{"compound": "Fe2Pt5", "space_group": "C2/c", "method": "DFT (PBEsol)", "average phonon-limited current spin polarization [%]": 84, "phonon-limited current spin polarization P, maximized over direction [%]": 87, "unsigned mean current spin polarisation with phonon scattering alone [%]": 84, "smallest principal value of the phonon-limited resistivity tensor at 300 K [μΩ-cm]": 18.20}